First-principles data

r2SCAN predicts that Rb2 Te3 [Pnma, No. 62] has a unit-cell volume (20 atoms) of 837.6 Å³.
PBEsol predicts that Mg1 Te3 Zn2 [Imm2, No. 44] has a cell volume (Z = 2) of 356.4 Å³ and a volume per atom of 29.70 Å³.
LDA predicts that ordered GaP₀.₂₅As₀.₇₅ [P3m1, No. 156] has a volume of the unit cell (8 atoms) of 172.4 Å³.
PBE gives CdZn3S4 [Amm2] a unit-cell volume of 344.7 Å³ and a number of formula units Z of 2.
MACE-MPA-0 (machine-learned potential) gives rock-salt cesium iodide a cell volume V (8 atoms) of 465.2 Å³.
LDA gives ordered Cd₂SnSe₀.₅Te₂.₅ [P3m1, No. 156] a unit cell volume of 323.5 Å³ and a number of atoms in the cell of 12.
HSE06 gives Be2 Ti1 [P6/mmm, No. 191] a volume of the conventional unit cell (3 atoms) of 33.69 Å³.
PBEsol predicts that ordered Mg₀.₄Cd₀.₆Se₀.₄Te₀.₆ [Cm, No. 8] has a volume of the conventional unit cell (20 atoms) of 618.4 Å³.
PBEsol gives SrCaMn2O6 [Fm-3m] (remark: not the ground state) a unit cell volume of 424.2 Å³, a number of atoms in the cell of 40 and a volume per atom of 10.60 Å³.
r2SCAN predicts that C5 Hf5 Ti1 [C2/m, No. 12] has a unit cell volume of 289.7 Å³ and a number of formula units Z of 2.
r2SCAN+SOC gives AgCdSn [I4mm] a cell volume (Z = 2) of 131.3 Å³.
PBE predicts that Mg2 O12 Pb1 S3 [P6₃/m, No. 176] has a cell volume (36 atoms) of 492.9 Å³.